Calculated properties

| crystal | space group | functional | avg. Im ε<sub>inter</sub> for λ from 800 to 2500 nm |
|---|---|---|---|
| Pd<sub>2</sub>Pt<sub>2</sub>Au<sub>3</sub> | C2/m | r2SCAN | 65 |
| LaIr<sub>2</sub>Sn<sub>2</sub> | I4/mmm | r2SCAN | 24 |
| Ti<sub>4</sub>Rh<sub>5</sub>Cu | P4/mmm | r2SCAN | 33 |
| LaNiAuSn2 | P4/nmm | r2SCAN | 26 |
| IrPd<sub>3</sub>Pt<sub>12</sub> | P4/mmm | r2SCAN | 66 |